First-principles data

700 °C-annealed BP with a BAs content of 15% and beryllium doping of 10^17.3 cm⁻³ (growth conditions: 900 °C, anion share 0.1, 10^−1 bar hydrogen) was studied in VASP (PBEsol with hybrid band edges) (remark: in holes, at the solubility limit), where its log₁₀ of the upper limit on doping in cm⁻³ equals 18.33.

(Be, Te)-codoped AlAs (10^19.12 and 10^19.1 cm⁻³, respectively) grown at 900 °C and an anion share of 0.1 was studied in VASP (PBEsol) (remark: in holes, at the solubility limit), where its log₁₀ of the upper limit on doping in cm⁻³ equals 19.05.